Calculated properties

Task: estimate the r²SCAN+rVV10 result for rhombohedral Pt3 S8 Te1 in R3̄m.
Answer: mh* (ab plane) 3.6 m_e and hole effective mass along [001] 2.3 m_e

Q: What does r²SCAN+rVV10 give for monoclinic B3 O6 Sc1 in C2?
A: The volume per atom is 11.2 A^3/atom.